{"compound": "tetragonal Cs2HgS2", "space_group": "I4/mmm", "method": "r2SCAN+rVV10", "cell volume V (Z = 2) [Å³]": 418.3, "volume per atom [Å³]": 41.83}
{"compound": "beta-diniobium nitride", "method": "PET-OMat-S (machine-learned potential)", "unit cell volume [Å³]": 124.2, "number of atoms in the cell": 9, "volume per atom [Å³]": 13.80}
{"compound": "triclinic C22H24O4", "space_group": "P-1", "method": "r2SCAN+rVV10", "remark": "doubtful: the cell isn't fully relaxed", "unit cell volume [Å³]": 897.4, "number of atoms in the cell": 100, "volume per atom [Å³]": 8.974}
{"compound": "orthorhombic RuNi3Si8", "space_group": "Cmmm", "method": "RPBE", "unit cell volume [Å³]": 340.1, "number of formula units Z": 2, "volume per atom [Å³]": 14.17}